Calculated properties

r2SCAN meta-GGA gives Ca₁₇AgMo₅TcO₃₆ in P1, #1 a volume of the unit cell (Z = 1) of 826.2 Å³.
GGA-PBEsol gives CaGa₂ZrO₆ in R32, #155 a unit cell volume (hexagonal axes, Z = 3) of 321.0 Å³ and a volume per atom of 10.70 Å³.
r²SCAN+rVV10 predicts that Cs₆YS₄ in P6₃mc, #186 has a unit cell volume (Z = 2) of 897.8 Å³ and a volume per atom of 40.81 Å³.
r2SCAN meta-GGA predicts that Na₃Li₂RuO₄ in C2, #5 has a cell volume V (20 atoms) of 258.7 Å³.
r2SCAN meta-GGA gives Sr₃MnN₃ in Cmcm, #63 a unit cell volume of 503.6 Å³ and a number of atoms in the cell of 28.
r²SCAN+rVV10 gives Ba₂SnTe₃ in C2/m, #12 a unit cell volume (24 atoms) of 947.8 Å³ and a volume per atom of 39.49 Å³.
r2SCAN meta-GGA gives Ru₂AuAl₃ in Cmmm, #65 a unit-cell volume of 166.6 Å³, a number of formula units Z of 2 and a volume per atom of 13.88 Å³.
r2SCAN meta-GGA gives W2NiB2 in Immm a cell volume (Z = 2) of 102.3 Å³ and a volume per atom of 10.23 Å³.
EAM (force field) gives CoAg₂Cu in Pmm2, #25 a volume of the conventional unit cell (4 atoms) of 58.35 Å³ and a volume per atom of 14.59 Å³.
PBE0 gives ZrO(OH)₂ in P2₁/c, #14 a volume of the conventional unit cell of 215.5 Å³ and a number of formula units Z of 4.
rev-vdW-DF2 predicts that Zr₂PdZn in Fm-3m, #225 has a volume of the unit cell of 299.2 Å³ and a number of atoms in the cell of 16.
r2SCAN meta-GGA gives ZrNbGe in I4/mmm a unit cell volume (Z = 4) of 223.4 Å³.
GGA-PBEsol predicts that ordered Hf₀.₅Zr₀.₅NbN₂ in P3m1, #156 has a unit-cell volume of 87.90 Å³ and a number of atoms in the cell of 8.
PET-OMAD-S+D3(BJ) (machine-learned potential) predicts that cubic Ag2O in Pn-3m has a volume of the unit cell (6 atoms) of 101.3 Å³.
r²SCAN+D3 gives C1b MnPtSn (remark: D3 may have made this false) a unit-cell volume (Z = 4) of 235.7 Å³ and a volume per atom of 19.64 Å³.
r²SCAN+rVV10 predicts that Zr2Pt2Te3Se5 in Pm has a volume of the conventional unit cell of 307.7 Å³ and a number of formula units Z of 1.